Computed values

* Ra2LaI2Br5 (P21/m): r²SCAN+rVV10 lowest optical phonon frequency 25 cm^-1, highest vibrational frequency 176 cm^-1
* MgZnCd₆S₃Se₅ (Cm): GGA-PBE effective mass of electrons 0.10 mₑ
* A7 Sb: vdW-DF-cx (remark: doubtful: the k-mesh, or the interpolation on it, may be too coarse) density of states N(E) averaged over approximately EF ± 0.2 eV 0.062 states/eV per atom
* rhombohedral PbZrO₃ (R3m): LDA magnetization M 0.0 Bohr magnetons per atom